We ran r2SCAN+rVV10 on a-Sb5Te5Se90 (at.%) (remark: a learned potential made the glass) and found that its density is 4.450 g/cm³, its Young's modulus is 14.020 GPa, its mean coordination is 2.080, its mean bond length is 2.430 Å and its formation energy is 0.067 eV/atom. When NbSbO4 in C2/c, #15 is calculated with r²SCAN, the density is 5.84 g/cm³, the energy above competing phases is 107 meV/atom and the cohesive energy is 5.58 eV/atom. As measured, NbSbO4 (stibiocolumbite, Pna21) has a density of 5.68 g/cm³ (calculated from unit cell, X-ray). We ran r2SCAN+rVV10 on a-(ZrO2)0.503(SiO2)0.272(HfO2)0.178(La2O3)0.047 (remark: a learned potential made the glass) and found that its density is 5.50 g/cm³. When copper indium diselenide in P3m1, #156 is calculated with r²SCAN, the density is 5.676 g/cm³, the mean distance to the nearest neighbour is 2.469 Å, the lattice constant a is 4.097 Å, the lattice constant c is 6.770 Å and the shortest distance from Cu to another atom is 2.411 Å. In the lab, CuInSe2 (I-42d) shows a density of 5.75 g/cm³. When Cd4SSeTe2 in Amm2 is calculated with r²SCAN, the density is 5.466 g/cm³, the mean distance to the nearest neighbour is 2.662 Å, the lattice constant a is 4.454 Å, the lattice constant b is 8.908 Å, the lattice constant c is 12.49 Å and the mean distance from Cd to its 4 nearest neighbours is 2.723 Å. We ran r²SCAN on Nb3Au in Pm-3n and found that its density is 11.12 g/cm³, its energy above competing phases is 5 meV/atom, its cohesive energy is 5.81 eV/atom and its states at Fermi level is 1.39 per eV per atom. When NaCa5MgNi3O12 in C2, #5 is calculated with r²SCAN, the density is 4.17 g/cm³, the energy above competing phases is 20 meV/atom and the cohesive energy is 5.05 eV/atom. When Nb2FeC in P6_3/mmc, #194 is calculated with PBEsol, the density is 8.09 g/cm³, the energy above competing phases is 267 meV/atom and the states at Fermi level is 0.74 per eV per atom.